First-principles data

ZrRu2Si2 in I4/mmm by MACE-MPA-0 (machine-learned potential) -> unit cell volume 158.2 Å³, number of formula units Z 2
Cs2KI3 in P-3m1 by r2SCAN+rVV10 -> unit cell volume 309.9 Å³, number of formula units Z 1
YHf4Ni5 in P4/mmm by DFT-PBEsol -> unit cell volume (10 atoms) 160.5 Å³
TaIrSn in F-43m by DFT-PBEsol -> unit cell volume 234.4 Å³, number of formula units Z 4
ZrMo2O8 (zirconium(IV) molybdate) in C2/m by rVV10 -> unit cell volume 334.4 Å³, number of formula units Z 2
Na2In2TeSe3 in C2 by MACE-MPA-0 (machine-learned potential) -> unit cell volume (16 atoms) 526.6 Å³
ThPt3 in P63/mmc by DFT-r2SCAN -> unit cell volume 150.7 Å³, number of formula units Z 2
Sc5SiS4 in I4/m by HISS -> unit cell volume 361.2 Å³, number of formula units Z 2, volume per atom 18.06 Å³
Cd4Sb2O in I4/mmm by DFT-PBEsol -> unit cell volume (14 atoms) 312.7 Å³
Ca2LaTaO6 in Pc by DFT-r2SCAN -> unit cell volume 272.6 Å³, number of atoms in the cell 20
α-zirconium by PET-OMAD-S (machine-learned potential) -> unit cell volume (2 atoms) 44.92 Å³, volume per atom 22.46 Å³
Ti4TaPd3 in P4/mmm by r2SCAN-L -> unit cell volume (8 atoms) 129.4 Å³